Q: What does r²SCAN + SOC give for Ag3LaSe3 (R-3)?
A: The valence-band spin-splitting energy is 0.00 meV, the valence-band spin-splitting strength αv is 0.00 eV Å, the conduction band spin-splitting energy is 0.00 meV and the conduction band spin splitting parameter αc is 0.00 eV Å.

Task: estimate the r²SCAN+rVV10 result for In2Ba4Te2Se5 (P4/mbm).
Answer: root-mean-square displacement of barium along the c axis at 298 K 0.114 Å, root-mean-square displacement of barium perpendicular to the c axis at 298 K 0.115 Å, root-mean-square displacement of indium along the c axis at 298 K 0.095 Å, root-mean-square displacement of indium perpendicular to the c axis at 298 K 0.121 Å, root-mean-square displacement of tellurium along the c axis at 298 K 0.117 Å and root-mean-square displacement of tellurium perpendicular to the c axis at 298 K 0.123 Å

Q: What does r²SCAN+rVV10 give for SnInCdCl5 (C2/c)?
A: The ΔE_hull is 112 meV/atom, the E_coh is 2.90 eV/atom, the calculated density is 3.55 g cm⁻³ and the formation energy per atom including spin-orbit coupling is -1.148 eV/atom.

Task: estimate the r²SCAN result for Pd6Y2Si (R-3m).
Answer: unscreened free-electron (Drude) plasma energy 4.51 eV, lowest principal unscreened plasma frequency 3.55 eV, lowest plasmon energy 10.74 eV, solar-weighted absorptance of an optically thick sample 42 %, luminous transmittance of a 10 nm thick film 21 % and spectral width of the hyperbolic regime 0.00 eV

Q: What does GAM give for Ti substituting for Zr in Zr4AuAs (P4/mcc) (1 in 16)?
A: The electronic density of states near the Fermi level (within about 0.4 eV) is 0.855 states/eV per atom.

Task: estimate the r²SCAN result for the (01-12) surface plane of Rh3Er2Si (R-3m) (top layer half a layer of RhSi, then Er).
Answer: outward displacement of the outermost Rh atoms relative to the slab centre -0.14 Å and outward displacement of the outermost Si atoms relative to the slab centre -0.22 Å

Task: estimate the r²SCAN + SOC result for Sn2PbBr6 (R-3m).
Answer: valence-band spin-splitting energy 0.00 meV, valence-band spin-splitting strength αv 0.00 eV Å, conduction band spin-splitting energy 0.00 meV and conduction band spin splitting parameter αc 0.00 eV Å

Task: estimate the r²SCAN result for Ir2Bi5O12 (C2/m).
Answer: C11 199 GPa, C12 76.2 GPa, C13 81.5 GPa, C22 242 GPa, C23 87.1 GPa and C33 167 GPa

Q: What does r²SCAN+rVV10 give for an Y2MoO6(100)/c-BN(110) junction?
A: The ideal work of separation is 1.34 J/m^2, the shortest interfacial contact distance is 1.49 Å and the interface dipole is -2.67 eV.

Task: estimate the r²SCAN+rVV10 shifted to the HSE06 gap result for CsPb3Br7 (C2/m).
Answer: index of refraction at 589 nm for light polarized 25° from the c-axis 2.27, RI at 589 nm (vibration direction 39° from a) 2.29 and refractive index for 589 nm light polarised parallel to the b-axis 2.43

Task: estimate the HSE06 with spin-orbit coupling result for Bi2Ba4S7 (R-3m).
Answer: difference between the direct and fundamental band gaps (HSE06+SOC) 0.00 eV and SOC-induced band gap narrowing (HSE06) 0.52 eV

Task: estimate the r²SCAN+rVV10 result for TaAg3Se4 (P-43m).
Answer: incompressibility 24 GPa

Task: estimate the HSE result for Y8C2Bi3Sb (Amm2) (remark: doubtful: the smearing may have much effect on the result).
Answer: enthalpy of mixing ΔH_mix from the I4/mmm end members Y4CSb2 and Y4CBi2 0.497 meV/atom

Task: estimate the r²SCAN result for GaEuTeO6 (P312).
Answer: modulus of the Eu atomic spin moment with SO coupling 5.94 Bohr magnetons and total spin magnetic moment with spin-orbit coupling 5.98 μB per formula unit

Q: What does r²SCAN+rVV10 give for Te2Se2O3 (P212121)?
A: The calculated density is 5.30 g cm⁻³, the energy relative to competing phases is 75 meV/atom and the E_coh is 3.36 eV/atom.

Task: estimate the HSE result for a H interstitial in Cd4OS3 (Pmn21).
Answer: ε(+1/0) − Ev 1.75 eV and Ec − ε(+1/0) 0.02 eV

Task: estimate the r²SCAN result for Pt3PdCa2 (R-3m).
Answer: unscreened free-electron (Drude) plasma energy 4.65 eV, lowest principal unscreened plasma frequency 4.19 eV, lowest plasmon energy 9.28 eV, −ε′/ε″ (633 nm) 0.52, solar-weighted absorptance of an optically thick sample 38 % and luminous transmittance of a 10 nm thick film 31 %

Task: estimate the r²SCAN with HSE06 band edges result for substitutional Li on the Mg site in MgTe2O5 (Pbcn) (in the growth that favours it most).
Answer: ΔEf(q = 0) with the Fermi energy at the VBM 1.36 eV and ΔEf(q = -1) with the Fermi energy at the VBM 1.41 eV

Task: estimate the optB86b-vdW result for the (110) surface plane of NiRu2Hf3 (P4/mmm) (11.3 Å film).
Answer: vacuum work function 4.44 eV

Q: What does r²SCAN give for CeCoPH (P4/nmm)?
A: The ε′(633 nm) is 6.9 and the optical dielectric constant (imaginary part, 633 nm) is 20.

Task: estimate the r²SCAN+rVV10 result for AuHgNaSe2 (Pccm).
Answer: shortest Au–Se bond length 2.43 Å, shortest Hg–Se bond length 2.71 Å and shortest Na–Se bond length 2.94 Å

Q: What does r²SCAN+rVV10 give for HgMg2S3 (Fdd2) (remark: without LO-TO splitting)?
A: The maximum zone-center phonon frequency (no LO-TO splitting) is 384 cm-1.

Q: What does r²SCAN+U give for CrSbO5 (C2/c) (at 600 K)?
A: The force from third-order IFCs as % of that from second-order IFCs at classical thermal displacements is 22, the four-phonon share of heat-carrying phonon scattering in per cent is 23 and the 100 × κC/(κP + κC) is 11.

Task: estimate the r²SCAN (on a learned potential's structures, which DFT didn't relax again where its forces were small, with any size correction from that potential's own relaxations) result for Ca2ZrO4 (Pbam).
Answer: interstitial H migration barrier along the lowest-energy path 0.445 eV